Within r2SCAN+U, triclinic ZnNiP2O7 (#2) (at 300 K) is found to have a lattice thermal conductivity of 3.9 W/(m K), an isotopically pure lattice thermal conductivity of 3.9 W/(m K), a lattice thermal conductivity in 100 nm grains of 2.8 W/(m K), a lattice thermal diffusivity of 1.5 mm²/s, an isochoric heat capacity of 2.56 MJ/(m³ K) and a heat capacity weighted anharmonic linewidth percent of frequency of 2.3.

Within r2SCAN+rVV10, orthorhombic GePS (#52) (at 300 K) is found to have a lattice thermal conductivity of 7.9 W/(m K), an isotopically pure lattice thermal conductivity of 8.2 W/(m K), a lattice thermal conductivity in 100 nm grains of 4.4 W/(m K), a lattice thermal diffusivity of 4.9 mm²/s, an isochoric heat capacity of 1.61 MJ/(m³ K) and a heat capacity weighted anharmonic linewidth percent of frequency of 0.65.

Within r2SCAN+rVV10, I-copper tungsten selenide (at 300 K) is found to have a lattice thermal conductivity (a) of 6.2 W/(m K), a lattice thermal conductivity (b) of 6.2 W/(m K) and a lattice thermal conductivity (c) of 1.3 W/(m K).

Within DFT-r2SCAN, pyrite-type MgSe2 (at 300 K) is found to have a lattice thermal conductivity of 6.4 W/(m K), an isotopically pure lattice thermal conductivity of 6.9 W/(m K), a lattice thermal conductivity in 100 nm grains of 4.5 W/(m K), a lattice thermal diffusivity of 3.7 mm²/s, an isochoric heat capacity of 1.72 MJ/(m³ K) and a heat capacity weighted anharmonic linewidth percent of frequency of 1.3.